At the LAK level, Cs$_3$FeSe$_4$ in I4/mmm (remark: not the ground state) shows a net magnetization of 0.63 μ_B/atom. According to r2SCAN+U, FeGaO$_6$Ru in P$\bar{3}$1c (remark: without LO-TO splitting) has a highest Γ-point phonon frequency of 715 cm^-1. According to r2SCAN+rVV10, HfP$_2$S$_7$ in Fddd has a 5d-projected electron count per Hf site in the occupied bands of 2.6, a 3p-projected electron count per P site in the occupied bands of 2.8, a 3p-projected electron count per S site in the occupied bands of 4.5 and a sulfur 3p band centre (filled states only, valence band top at zero) of -2.62 eV. At the r²SCAN level, Cu$_2$NiO$_2$ in C2/c shows a net magnetization of 0.00 μ_B/atom. At the r2SCAN+rVV10 level, Zr4PTe5 in C2/m shows a Zr 4d projected DOS at the Fermi level (states/eV per Zr atom) of 0.53, a P 3p projected DOS at the Fermi level (states/eV per P atom) of 0.028, a Te 5s projected DOS at the Fermi level (states/eV per Te atom) of 0.004 and a Te 5p projected DOS at the Fermi level (states/eV per Te atom) of 0.17. According to HSE, Ca$_3$P$_6$UZr$_2$ in C2/m has a calculated E$_{gap}$ of 0.00 eV. According to r2SCAN with HSE06's shift, amorphous Al50Ti27Ta17Hf6 oxide (remark: a learned potential made the glass) has a calculated Tauc gap of 4.330 eV and an index of refraction (n) for 633 nm light of 2.002. At the r²SCAN level, GaGeRh$_4$Zn$_2$ in P4/mmm shows a modulus of elasticity in shear of 90.8 GPa, a Young's modulus of elasticity of 238 GPa, a Poisson's coefficient ν of 0.31, a density of 10.6 g/cm^3, a bulk modulus (K) of 212 GPa and a Ranganathan–Ostoja-Starzewski anisotropy index of 0.01. According to r²SCAN, BaIn$_2$Pt$_2$ in C2/c has an average Bader volume per Ba atom of 27.5 Å^3, an average Bader volume per Pt atom of 26.5 Å^3 and an average Bader volume per In atom of 24.2 Å^3. According to r²SCAN, ZrIrSn in P-62c has a formation energy of -0.83 eV per atom. According to r2SCAN+rVV10, a (20$\bar{1}$)-oriented surface of tribasic copper chloride (Cu$_2$(OH)$_3$Cl) in P2$_1$/m (terminated by 2 O over H) has a mean tensile surface stress (τ$_{11}$ + τ$_{22}$)/2 of 0.6 N/m. At the r²SCAN level, CuSc$_2$Tm in Pnma shows a magnitude of the Cu quadrupole coupling constant of 18.1 MHz and a highest Cu NQR frequency of 9.12 MHz.